Computed values

HfNbO4 (Cmmm, no. 65) / r2SCAN meta-GGA / total magnetic moment per formula unit: 0.00 μB
GdSn (Pm-3m, no. 221) / r2SCAN meta-GGA (remark: another spin order may be lower) / total magnetic moment per formula unit: 7.59 μB
ScNi4In (F-43m) / r2SCAN meta-GGA / total magnetic moment per formula unit: 0.00 μB
Gd2HgO4 (C2/m, no. 12) / r2SCAN meta-GGA / total magnetic moment per formula unit: 0.00 μB
KW7N12 (P-31m) / BEEF-vdW / total magnetic moment per formula unit: 0.00 μB
F6FeIn (P-1, no. 2) / DFT (PBEsol) / total magnetic moment per formula unit: 0.00 μB
GaN5Sr6 (P63/mcm, no. 193) / HSE06 hybrid DFT / total magnetic moment per formula unit: 0.00 μB
Ga4SSe3 (P3m1, no. 156) / r2SCAN+D4 / total magnetic moment per formula unit: 0.00 μB